First-principles data

At the the bands' velocities (r2SCAN, with PBEsol's spin-orbit correction) level, Sc10Tl4O3 (space group I4/mmm) shows a r2SCAN plasma energy including any spin-orbit correction of 2.03 eV.